Compound, Space group, Theory, Result
triclinic GaSc8YS10, "P-1, no. 2", r2SCAN, conventional cell volume 405.6 Å³; number of atoms in the cell 20
orthorhombic MnPSiO, "Pmc2_1, no. 26", r2SCAN, cell volume V (Z = 2) 129.6 Å³; volume per atom 16.20 Å³
monoclinic Cr3K2S6, "C2/m, no. 12", r2SCAN, volume of the conventional unit cell (22 atoms) 473.4 Å³
orthorhombic MgCs2SiS4, "Fddd, no. 70", HSE06, unit-cell volume (Z = 8) 2095 Å³
trigonal Sr3SSe2, "P-3m1, no. 164", optB86b-vdW, unit cell volume (Z = 1) 175.4 Å³
tetragonal TaTiH3, "P4/nmm, no. 129", r2SCAN, volume of the conventional unit cell 84.00 Å³; number of atoms in the cell 10
rhombohedral In5NP2Sb2, "R3m, no. 160", r2SCAN, "unit cell volume (hexagonal axes, 30 atoms) 811.9 Å³; volume per atom 27.06 Å³"
tetragonal Sr3BaTe2Se2, "P4/nmm, no. 129", HSEsol, volume of the unit cell 552.0 Å³; number of formula units Z 2
tetragonal TiZrBa2O6, "P4mm, no. 99", SevenNet-0 (machine-learned potential), conventional cell volume 143.3 Å³; number of formula units Z 1
K2PdBr6, Fm-3m, rev-vdW-DF2, conventional cell volume (Z = 4) 1068 Å³
orthorhombic AlCu3, "Pmmn, no. 59", PBEsol, unit-cell volume 95.80 Å³; number of formula units Z 2; volume per atom 11.98 Å³
body-centered cubic W, -, EAM (force field), unit cell volume (2 atoms) 30.96 Å³
Ti3Nb2C, I4/mmm, r2SCAN, volume of the unit cell 184.1 Å³; number of formula units Z 2; volume per atom 15.34 Å³
tetragonal IrW, "P4/mmm, no. 123", LAK, cell volume V (2 atoms) 30.19 Å³
hexagonal AlInSe3, "P6_3/mmc, no. 194", LDA, unit cell volume 235.3 Å³; number of atoms in the cell 10
rhombohedral GaAl4CuO8, "R3m, no. 160", AM05, "unit cell volume (hexagonal axes, Z = 3) 398.5 Å³; volume per atom 9.488 Å³"